* layered CoLiO2: vdW-DF2 unit cell volume (hexagonal axes) 105.1 Å³, number of formula units Z 3
* Cs<sub>2</sub>F<sub>6</sub>InLi (space group #225): HSE06 unit cell volume (Z = 4) 673.2 Å³
* alpha-ThSi2-type LaSi2 (space group I41/amd): optB88-vdW unit cell volume 263.6 Å³, number of formula units Z 4, volume per atom 21.97 Å³
* Fe<sub>3</sub>MnNi<sub>5</sub>Pd (space group #25): MACE-MPA-0 (machine-learned potential) unit cell volume (Z = 1) 119.2 Å³
* B<sub>3</sub>HfRh<sub>6</sub> (space group #186): r2SCAN unit cell volume 244.6 Å³, number of atoms in the cell 20
* Hg<sub>2</sub>Te<sub>3</sub>Zn (space group #44): r2SCAN unit cell volume 395.7 Å³, number of formula units Z 2
* AlCu (space group #166): PBEsol unit cell volume (hexagonal axes, 6 atoms) 79.76 Å³
* CuGd<sub>2</sub>O<sub>4</sub> (space group #139): B3LYP unit cell volume (Z = 2) 184.9 Å³
* CaGe<sub>2</sub>Ru<sub>2</sub>Sr (space group #99): rev-vdW-DF2 unit cell volume (6 atoms) 133.3 Å³
* Cd<sub>2</sub>Mg<sub>2</sub>SeTe<sub>3</sub> (space group #42): PET-OMAD-S+D3(BJ) (machine-learned potential) unit cell volume 985.8 Å³, number of formula units Z 4
* orthorhombic perovskite BaO<sub>3</sub>Ti: PET-OMat-S (machine-learned potential) unit cell volume (10 atoms) 135.8 Å³
* Ag<sub>4</sub>CaLaMg<sub>2</sub> (space group #166): r2SCAN unit cell volume (hexagonal axes, 24 atoms) 545.5 Å³, volume per atom 22.73 Å³
* BCe (space group #63): r2SCAN+rVV10 unit cell volume (8 atoms) 157.8 Å³
* B<sub>4</sub>Nd (space group #127): r2SCAN unit cell volume 215.8 Å³, number of atoms in the cell 20
* C<sub>2</sub>SiTi<sub>4</sub> (space group #63): HSE06 unit cell volume (Z = 4) 350.1 Å³
* AlBeInS<sub>2</sub>Se<sub>2</sub> (space group #5): MACE-MPA-0 (machine-learned potential) unit cell volume 325.2 Å³, number of atoms in the cell 14, volume per atom 23.23 Å³